* Sc2ZnO4 (R3m): SOGGA11 volume per atom 13 A^3/atom